CaLaON in P4/mmm
functional: r2SCAN shifted to the HSE06 gap
refractive index at long wavelengths: 2.35
electronic permittivity: 5.52
refractive index at 589 nm: 2.47
birefringence at long wavelengths: 0.149
birefringence at 589 nm: 0.340
onset of direct absorption at 1 per μm: 1.46 eV

RhPoCl in C2/m
functional: r2SCAN+rVV10 shifted to the HSE06 gap
refractive index at long wavelengths: 3.30
electronic permittivity: 10.9
refractive index at 589 nm: 4.44
birefringence at long wavelengths: 0.516
birefringence at 589 nm: 1.096
onset of direct absorption at 1 per μm: 1.68 eV

Ti(TeO3)2 in P21/c
functional: r2SCAN shifted to the HSE06 gap
refractive index at long wavelengths: 2.08
electronic permittivity: 4.33
refractive index at 589 nm: 2.15
birefringence at long wavelengths: 0.120
birefringence at 589 nm: 0.134
Abbe number: 20

Ca2MnVO6 in P21/m
functional: r2SCAN+U shifted to the HSE06 gap
refractive index at long wavelengths: 2.49
electronic permittivity: 6.21
refractive index at 589 nm: 2.83
birefringence at long wavelengths: 0.068
birefringence at 589 nm: 0.193
onset of direct absorption at 1 per μm: 2.13 eV